First-principles data

With r2SCAN+D3(BJ)-ATM, we obtain for RhClI₂ [C2/m] a cell volume of 482.4 Å³, a number of atoms in the cell of 16 and a volume per atom of 30.15 Å³.

Calculations on Sn₂TiS₂Se₄ [P3m1] with rVV10 yield a cell volume of 220.3 Å³ and a number of atoms in the cell of 9.

Calculations on LaZn₂ [Imma] with r²SCAN yield a unit-cell volume of 265.3 Å³, a number of atoms in the cell of 12 and a volume per atom of 22.11 Å³.

Calculations on MgYCuAs₂ [Cm] with r2SCAN+D3(BJ)-ATM yield a unit cell volume of 202.6 Å³ and a number of formula units Z of 2.

With PET-MAD-S 1.6 (machine-learned potential), we obtain for CaMg2As2 [P-3m1] a volume of the unit cell (5 atoms) of 116.6 Å³ and a volume per atom of 23.32 Å³.

Calculations on Pt₂Zn₅Al [P4/mmm] with r²SCAN yield a unit cell volume (8 atoms) of 111.9 Å³.

With r2SCANh, we obtain for CuAl(SO4)2 [C2/m] a conventional cell volume (Z = 2) of 299.0 Å³.

With TM, we obtain for Ti₄GaN₂S [P6̄m2] a volume of the conventional unit cell (8 atoms) of 99.70 Å³ and a volume per atom of 12.46 Å³.

With r2SCAN+rVV10, we obtain for NH₄SiH₂Cl [P1̄] a volume of the unit cell (18 atoms) of 195.1 Å³.

With PBEsol, we obtain for Sn₂GeC [P4̄m2] a cell volume V of 87.29 Å³ and a number of atoms in the cell of 4.

Calculations on BiI₂Br [P1] with PET-OMAD-S+D3(BJ) (machine-learned potential) yield a unit cell volume (8 atoms) of 287.7 Å³ and a volume per atom of 35.96 Å³.

With r2SCAN+rVV10, we obtain for Ac₂CoGe [R3m] a volume of the conventional unit cell (hexagonal axes, 12 atoms) of 370.2 Å³.

Calculations on Ti₄C₃N [R3̄m] with MACE-MPA-0 (machine-learned potential) yield a unit-cell volume (hexagonal axes, Z = 3) of 240.9 Å³ and a volume per atom of 10.04 Å³.

Calculations on Sc₂AgGa₂ [P4/mbm] with PBEsol yield a unit cell volume of 183.5 Å³, a number of formula units Z of 2 and a volume per atom of 18.35 Å³.

With SevenNet-0 (machine-learned potential), we obtain for Sr₃CaO₄ [Pm3̄m] a cell volume V of 134.8 Å³, a number of formula units Z of 1 and a volume per atom of 16.85 Å³.

With SevenNet-l3i5 (machine-learned potential), we obtain for Hf2MoWO10 [Cm] a volume of the conventional unit cell of 400.4 Å³ and a number of formula units Z of 2.

Calculations on C40 NbSi₂ [P6₄22] with MACE-MPA-0 (machine-learned potential) yield a volume of the conventional unit cell of 132.1 Å³ and a number of formula units Z of 3.

Calculations on Cu6AuGe [P-6m2] with r2SCAN+rVV10 yield a conventional cell volume (8 atoms) of 100.5 Å³.

With CHGNet 0.3.0 (machine-learned potential), we obtain for siderite (FeCO₃) [R3̄c] a unit cell volume (hexagonal axes, 30 atoms) of 305.7 Å³.

Calculations on NaAgCl₄ [I4/mcm] with HSEsol yield a volume of the conventional unit cell of 574.8 Å³ and a number of atoms in the cell of 24.

With r²SCAN, we obtain for D022 NbAl3 [I4/mmm] a cell volume of 125.7 Å³ and a number of formula units Z of 2.

Calculations on Ga₄SbAs₃ [Amm2] with PBEsol yield a unit cell volume (16 atoms) of 412.1 Å³ and a volume per atom of 25.76 Å³.

Calculations on Cs₄RbCuSb₂ [R3̄m] with r2SCAN+rVV10 yield a unit cell volume (hexagonal axes) of 1023 Å³ and a number of atoms in the cell of 24.

With r²SCAN, we obtain for SnSi₅ [Imm2] a unit cell volume (Z = 2) of 266.2 Å³.